DFT results

Task: estimate the r2SCAN+rVV10 result for lithium tetrafluoroaluminate (LiAlF4) [P21/c].
Answer: unit cell volume (12 atoms) 114.2 Å³

Task: estimate the SevenNet-l3i5 (machine-learned potential) result for YTiO3 [R3c].
Answer: unit cell volume (hexagonal axes, 30 atoms) 366.7 Å³

Q: What does PBEsol give for HgBa2O2Br2 [C2/m]?
A: The unit cell volume is 358.0 Å³ and the number of formula units Z is 2.

Task: estimate the PBEsol result for Pb4GeSe2Te3 [R3m].
Answer: unit cell volume (hexagonal axes) 892.9 Å³ and number of formula units Z 3

Task: estimate the r2SCAN result for BeAg2SiTe4 [I-4].
Answer: unit cell volume (16 atoms) 449.4 Å³ and volume per atom 28.09 Å³

Q: What does r2SCAN give for Sc4CO [P2/m]?
A: The unit cell volume (6 atoms) is 99.69 Å³ and the volume per atom is 16.61 Å³.

Task: estimate the r2SCAN+U result for lithium manganese silicate (Li2MnSiO4) [Cc].
Answer: unit cell volume 340.8 Å³ and number of atoms in the cell 32

Task: estimate the SCAN result for calcium telluride (CaTe) [Pm-3m].
Answer: unit cell volume (Z = 1) 59.94 Å³

Task: estimate the PBEsol result for Mg2Cd2STe3 [Pmm2].
Answer: unit cell volume 247.4 Å³, number of formula units Z 1 and volume per atom 30.92 Å³

Task: estimate the r2SCAN+rVV10 result for LiZrS2 [R-3m].
Answer: unit cell volume (hexagonal axes, Z = 3) 209.4 Å³

Q: What does PET-OMAD-S (machine-learned potential) give for CdLi2SiTe2Se2 [C2]?
A: The unit cell volume is 420.3 Å³ and the number of atoms in the cell is 16.

Q: What does PET-OMat-S (machine-learned potential) give for AgAu [R-3m]?
A: The unit cell volume (hexagonal axes, Z = 3) is 107.0 Å³.

Task: estimate the r2SCAN result for Ga3In2As4Sb [R3m].
Answer: unit cell volume (hexagonal axes) 788.0 Å³ and number of formula units Z 3

Q: What does PET-OMAD-S (machine-learned potential) give for InKS2 [I-42d]?
A: The unit cell volume (16 atoms) is 454.6 Å³ and the volume per atom is 28.41 Å³.

Q: What does LDA give for Zn3S2Te [I-4m2]?
A: The unit cell volume (12 atoms) is 252.1 Å³.

Task: estimate the PET-OMAD-S (machine-learned potential) result for ordered Cd0.8Hg0.2S [P63mc].
Answer: unit cell volume (20 atoms) 497.2 Å³

Task: estimate the r2SCAN result for Mo6Nb5Hf [Immm].
Answer: unit cell volume (Z = 2) 405.4 Å³ and volume per atom 16.89 Å³

Task: estimate the r2SCAN result for BaSi(BO3)2 [R-3c].
Answer: unit cell volume (hexagonal axes, Z = 6) 660.0 Å³

Task: estimate the vdW-DF-cx result for WVCN [P3m1].
Answer: unit cell volume 38.11 Å³ and number of atoms in the cell 4

Task: estimate the r2SCAN result for ZnAgNb [Cmme].
Answer: unit cell volume 198.1 Å³ and number of atoms in the cell 12

Q: What does HSE06 give for SnAg2BeTe3S [P1]?
A: The unit cell volume is 222.4 Å³ and the number of formula units Z is 1.

Q: What does r2SCAN give for Mg3Cd3Se2Te4 [Cm]?
A: The unit cell volume (24 atoms) is 771.8 Å³.

Q: What does r2SCAN give for CsKCl2O8 [R-3m]?
A: The unit cell volume (hexagonal axes) is 617.8 Å³ and the number of formula units Z is 3.

Q: What does SCAN+rVV10 give for Cd3PtGa3Ge2 [P-62m]?
A: The unit cell volume is 167.2 Å³, the number of formula units Z is 1 and the volume per atom is 18.58 Å³.

Q: What does r2SCAN+rVV10 give for AlCu3As2 [P31m]?
A: The unit cell volume is 1187 Å³, the number of formula units Z is 12 and the volume per atom is 16.49 Å³.

Task: estimate the r2SCAN result for MgPd3Au [C2/c].
Answer: unit cell volume (20 atoms) 313.4 Å³

Task: estimate the r2SCAN result for LiCo5Al6 [Cmmm].
Answer: unit cell volume 279.6 Å³ and number of atoms in the cell 24

Q: What does HSE06 give for BiAuOSe [Cmme]?
A: The unit cell volume is 312.7 Å³ and the number of atoms in the cell is 16.

Q: What does r2SCAN give for ZnCdMgTe3 [P63mc]?
A: The unit cell volume is 390.1 Å³ and the number of atoms in the cell is 12.

Q: What does PET-MAD-S 1.6 (machine-learned potential) give for Bi2Sc6SbTe3 [C2/m]?
A: The unit cell volume is 626.6 Å³ and the number of formula units Z is 2.

Q: What does r2SCAN+U give for SrCaMnWO6 [F-43m]?
A: The unit cell volume (Z = 4) is 512.4 Å³.

Task: estimate the PET-OMAD-S (machine-learned potential) result for GeBiGaSe4 [I-4m2].
Answer: unit cell volume (Z = 2) 334.0 Å³ and volume per atom 23.85 Å³